DFT results

According to r²SCAN, tetragonal BaCuZnSn2 in I-4m2 has a reflectance at 450 nm of 54 %, a reflectance at 550 nm of 55 %, a reflectance at 633 nm of 47 % and a reflectance at 650 nm of 47 %.
At the r²SCAN+rVV10 shifted to the HSE06 gap level, KHfCl14 in P1 shows a n(0) of 2.06, a clamped-ion dielectric permittivity ε(∞) of 4.24, a refractive index n (λ = 589 nm) of 1.91, a Δn(λ → ∞) of 0.661, an optical birefringence at 589 nm of 0.558 and an optical absorption edge at 1 μm⁻¹ (direct transitions only) of 1.21 eV.
At the HSE06 level, tetragonal EuYb2SbBr3 in P4/mmm shows a calculated energy gap of 1.03 eV.
According to GGA-PBEsol, tetragonal CrCo2Ge in P4/mmm (-0.8% biaxial strain in the (110) plane) has a magnetic moment per atom of 1.00 μB/atom.
At the r²SCAN+rVV10 level, cubic V2MoRu in Fm-3m shows a G of 127 GPa and a tensile modulus of 328 GPa.
According to r²SCAN, orthorhombic Sr2GaSi in Amm2 has a Sr 4d partial density of states at the Fermi level per eV per Sr atom of 0.35, a Ga 4s partial density of states at the Fermi level per eV per Ga atom of 0.010, a Ga 4p partial density of states at the Fermi level per eV per Ga atom of 0.52 and a Si 3p partial density of states at the Fermi level per eV per Si atom of 0.20.
According to r²SCAN, cubic CrCu4Sn in F-43m has a colour parameter L* of 87, an a* of -3, a b* coordinate in CIELAB colour space of 7 and a C* of 8.
At the r²SCAN+U level, the (110) surface of TaVO4 in I41md (ending in 2 O over TaV) shows a site-projected magnetic moment of the outermost V atoms of 1.50 Bohr magnetons.
At the HSE06+D3 level, Kr in Fm-3m shows a calculated energy gap of 8.64 eV. Experiment gives Kr (solid, Fm-3m) a band gap of 11.7 eV.
According to r²SCAN+rVV10 with HSE06 band edges, a native Y interstitial in triclinic YPSe3S in P-1 (remark: further charges may be stable) has a ZPL (e⁻ capture at q = +3) of 1.49 eV, an E_rel (e⁻ capture at q = +3) of 0.28 eV, a mean energy of the phonons coupled to electron capture by a center of charge +3 of 18 meV, a Huang–Rhys factor (lower bound) for electron capture in the +3 charge state of 15.3, a classical barrier for nonradiative electron capture in the +3 charge state of 1.28 eV and a PL peak position for radiative electron capture by the +3 charge state of 1.20 eV.
At the r²SCAN with HSE06 band edges level, interstitial H in Na5Pr4Si4O16F in I-4 (remark: 4f levels left out) shows an E(+/−) - E_VBM of 4.09 eV and an E_CBM - E(+/−) of 2.15 eV.
At the r²SCAN with HSE06 band edges level, LaGa2 in contact with GaSb(110) (remark: this method failed its lab check) shows a Schottky barrier Φn of 0.32 eV and a Schottky barrier Φp of 0.21 eV.
According to r²SCAN, the (011) orthorhombic V2Cu surface in Immm has a WF of 3.57 eV.
At the spin-polarised G₀W₀@r²SCAN (with r²SCAN+U's spin-orbit coupling added) level, delafossite CuFeO2 in R-3m (start: r²SCAN) shows an exchange splitting of the conduction band edge from G0W0 on top of r2SCAN including spin-orbit coupling of 0.00 eV and a spin-orbit-corrected offset of the lowest empty d level above EC in single-shot GW starting from r2SCAN of 0.00 eV.
According to r²SCAN+rVV10, rhombohedral CuAlP2Se6 in R3 has a calculated slope of the minimum direct gap vs. ln(V/V0) of -1.05 eV and a bulk modulus under hydrostatic loading of 24.0 GPa.
At the r²SCAN level, the (102) tetragonal Ba5Au2In surface in I4/mcm (Au termination above Ba) shows an average surface stress (fxx + fyy)/2 (positive in tension) of 0.3 N/m.
According to r²SCAN+D4, orthorhombic Ba3Ca4O7 in Immm has an average electron effective mass of 0.72 m_0.
At the GW (G₀W₀@r²SCAN) level, monoclinic HgC4N3H5Cl2 in P2_1/m shows a calculated energy gap of 4.66 eV.
At the r²SCAN+rVV10 level, BaAgP(0001) grown on hexagonal MoTe2(0001) shows a work per unit area to separate the interface into two free surfaces of 0.465 J/m², a minimum atom–atom distance between film and substrate of 3.47 Å and an interfacial dipole shift of -2.43 eV.
According to HSE06, monoclinic Na2CeInS4 in P2/m has a calculated minimum direct energy gap of 1.78 eV.
At the r²SCAN with spin–orbit coupling level, holes in trigonal Dy2O2S in P-3m1 shows a peak thermoelectric power factor per relaxation time at 300 K for a thermopower magnitude of 100 μV/K or more of 11 ×10¹⁰ W/(m K² s).
According to r²SCAN, tetragonal Cu2W4O11Te2 in I4/mmm has a G of 65 GPa and a tensile modulus of 167 GPa.
At the r²SCAN level, tetragonal BaCa2LaIr in P4/mmm shows a (ρλ)_max (worst transport axis) of 25.3 ×10⁻¹⁶ Ω m².
According to HSE06, tetragonal LaCoSn6 in P4/mmm (at 1 GPa) has a DOS within ~0.2 eV of EF of 0.559 states/eV per atom.